Simulation summary

SbBO3 (P-1); r2SCAN+rVV10; G-modulus: 22.1 GPa; modulus of elasticity in tension: 53.7 GPa; Poisson coefficient: 0.21; calculated density: 4.62 g/cm3; K: 27.2 GPa; elastic anisotropy index Aᵁ: 4.2
CSe₂ (Pnma, #62); r2SCAN+D3(BJ); lowest optical phonon frequency at Γ (imaginary shown as negative): 14.58 1/cm
crystalline Ti3YN4 on amorphous HfO2 with 7 O/nm² between them; r2SCAN with HSE06 band edges (remark: a learned potential made the glass; doubtful); Schottky barrier to the valence band: 2.671 eV
Bi2Te3-type In₂Te₃; hybrid DFT (HSE06); calculated energy gap: 0.00 eV; vs experiment: In2Te3 (α, F-43m): band gap 1.2 eV (0 K)